| formula | space group | theory | remark | result |
|---|---|---|---|---|
| HfZr2Ru3Fe3Si3 | Imm2 | MACE-MPA-0 (machine-learned potential) | - | unit cell volume (Z = 2) 338.4 Å³ |
| Sr2SbTeI5 | C2/m | r2SCAN+rVV10 | - | unit cell volume (Z = 4) 1530 Å³; volume per atom 42.51 Å³ |
| tetragonal Cs2CdO2 | I4/mmm | mBEEF | - | unit cell volume 300.8 Å³; number of atoms in the cell 10; volume per atom 30.08 Å³ |
| tetragonal MnCo2Al4 | P4/mmm | PET-OMat-S (machine-learned potential) | not the ground state | unit cell volume (Z = 1) 93.21 Å³ |
| tetragonal KIrB | P4/nmm | DFT-PBEsol | - | unit cell volume 154.0 Å³; number of atoms in the cell 6 |
| tetragonal SrNi2Sn2O7 | I4/mmm | r2SCAN+U | - | unit cell volume 285.6 Å³; number of formula units Z 2 |
| hexagonal close-packed Ti | - | MEAM (force field) | - | unit cell volume (2 atoms) 34.70 Å³ |
| tetragonal YNi2In4 | I4/mmm | r2SCAN+rVV10 | - | unit cell volume 269.3 Å³; number of atoms in the cell 14 |
| monoclinic HfZrTi2S8 | P2 | DFT-PBE | - | unit cell volume 252.0 Å³; number of formula units Z 1 |
| monoclinic YB2C4 | Pm | DFT-r2SCAN | - | unit cell volume 71.12 Å³; number of atoms in the cell 7 |
| CaNb15C8 | Cm | DFT-r2SCAN | - | unit cell volume (48 atoms) 691.2 Å³ |
| triclinic MgGaAlSe3Te | P1 | PET-OMat-S (machine-learned potential) | - | unit cell volume 196.5 Å³; number of atoms in the cell 7 |